## tungsten digermanide (I4/mmm, No. 139), under uniaxial strain of -0.75% in the [100] direction
BEEF-vdW results
lowest zone-center optical phonon frequency (negative if imaginary): 166.2 cm⁻¹

## ZnMg2Sr3 (P4/mmm, No. 123)
DFT-r2SCAN results
absorption cross section per unit volume of a small sphere in water from 400 to 700 nm: 36 μm²/μm³
absorption cross section per unit volume of a small sphere in water from 700 to 1350 nm: 8.8 μm²/μm³

## indium vanadate (Cmcm, No. 63), vanadium-site Pd (Pd_V), sublattice concentration 1/6
mBEEF results
total magnetic moment per cell: 0.999 μB
maximum spin magnetic moment on a single atom: 0.377 μB

## MnNiAg2O4 (P2/m, No. 10)
r2SCAN+U and PBEsol+U results
ε∞: 10.0
ε_ionic: 4.27
index of refraction: 3.17
linear birefringence: 0.195
sub-gap reflectivity R: 0.271
electronic polarizability: 16.9 Å³ per formula unit

## OsGd2LiO6 (P2_1/c, No. 14)
DFT-r2SCAN results
energy separation to the next valence band of the same spin: 0.00 eV

## AlGaMgGe (R3m, No. 160)
DFT-HSE06 results
calculated energy gap: 0.00 eV

## FeNaS2 (I-42d, No. 122), cell parameters taken from AgFeS2
DFT-HSE06 results
net magnetic moment μ: 0.00 μB/atom

## α-hafnium nitride bromide, T/K = 300
r2SCAN+rVV10 results
median group velocity vg of the heat carriers in the direction of maximum thermal conductivity: 2.1 km s⁻¹
median lifetime of phonons carrying heat along the best-conducting direction: 10 ps

## Ca6In5Ge (Cmmm)
DFT-r2SCAN results
number of 5s electrons per indium atom in filled states: 1.6
occupied In 5s band center relative to the Fermi level: -5.32 eV
number of 5p electrons per indium atom in filled states: 2.7
occupied In 5p band center relative to the Fermi level: -1.66 eV
number of 4s electrons per germanium atom in filled states: 1.7
occupied Ge 4s band center relative to the Fermi level: -8.00 eV

## CuCsS6 (P-1, No. 2)
DFT-HSE06 results
calculated minimum direct band gap: 2.43 eV
observed: band gap = 2.2 eV

## GaAlNP (P1, No. 1), under uniaxial strain of +2.25% in the [100] direction
DFT (LDA) results
mean atomic volume: 15.1 Å³ per atom

## Sc3GeN (Pm-3m, No. 221)
DFT-r2SCAN results
rigidity modulus: 87.3 GPa
Young modulus: 212 GPa
Poisson's coefficient ν: 0.21
density ρ: 4.48 g cm⁻³
B: 123 GPa
AU: 0.07

## Ca6GeSi2 (Immm, No. 71)
DFT-r2SCAN results
mean atomic volume: 28.3 Å³ per atom

## I-42d CdSnAs2(110) on F-43m ZnTe(110)
r2SCAN+rVV10 results
work of separation: 1.06 J m⁻²
minimum distance across the interface: 2.39 angstrom
interface dipole energy: -0.03 eV

## C20H20MnN2O8 (P-1, No. 2)
r2SCAN+rVV10 shifted to the HSE06 gap results
calculated blueshift of the absorption onset from the bandgap: 1.71 eV
photon energy at which the direct absorption coefficient reaches 10 μm⁻¹: 5.15 eV
optical absorption coefficient for vertical transitions at a wavelength of 589 nm: 0.00 per μm
ideal PCE at 0.5 μm absorber thickness (direct transitions only): 3.0 %

## SiSeS (Ima2)
r2SCAN+rVV10 results
me*: 0.83 m_e